DFT results

formula, space group, theory, remark, result
Co15Ge16Mg16Mn, I-42m, r2SCAN, the magnetic order is undecided, maximum on-site magnetic moment 3.18 μB; volume magnetization μ_0M 0.03 T; unsigned degree of spin polarisation at E_F 7 %; energy change from FM to the most stable non-FM ordering 4 meV per magnetic atom
Immm CsS(010) on P63mc AlN(10-10), -, r2SCAN+rVV10 with HSE06 band edges, -, valence band lineup (film measured from the substrate) 1.23 eV; conduction band lineup (film measured from the substrate) -1.71 eV
Cl6LiNa2Rh, R3, r2SCAN, -, theoretical E_g (direct) 2.31 eV
C5H10N2Te2, C2/c, PBEsol, doubtful: it includes the strain energy of another functional's geometry, formation energy from the elements 0.00 eV per atom
monoclinic trirutile CrO6Ta2, -, r2SCAN+U, -, shear modulus μ 82.2 GPa; E 212 GPa; Poisson ratio (ν) 0.29; ρ_calc 8.10 g/cm³; modulus of hydrostatic compression 169 GPa; universal anisotropy 0.82
F8Ga2Hf, C2/m, G0W0+BSE, -, exciton binding energy (lowest direct state) 1.291 eV; energy of the first bright exciton 6.111 eV; RI at 589 nm (incl. excitons) 1.563
C28H32CdN2O4P2S4, P-1, r2SCAN+rVV10, -, B/G ratio 2.17; longitudinal wave velocity 3.28 km/s; transverse speed of sound 1.75 km/s; mean sound speed 1.96 km/s; Debye temperature T_D 265 K; minimum lattice thermal conductivity 0.78 W/m·K
Cu4Zn8Zr, I4/mmm, r2SCAN, -, imaginary dielectric function ε_2 (interband only) at 3 eV 14; imaginary dielectric function ε_2 (interband only) at 5 eV 7.2